DFT results

α-AuSe, p-type carriers
functional: r2SCAN + spin-orbit coupling
remark: The undoped crystal's own electrons and holes change the coefficient by 10 μV/K or more up to 10²¹ per cm³ at 300 K, up to 10²¹ at 600 K and up to 10²¹ at 900 K, and the second set's often at heavier doping and lower temperature too. Those values, of which some even have their sign reversed, hang on the overlap, and on giving electrons and holes the same relaxation time. r2SCAN can close a real gap. HSE06 gives these bands no gap
thermoelectric power (TEP) at 300 K with doping of 1e+20 per cubic centimetre: -4 μV K⁻¹
thermoelectric power (TEP) at 300 K with doping of 1e+21 per cubic centimetre: 1 μV K⁻¹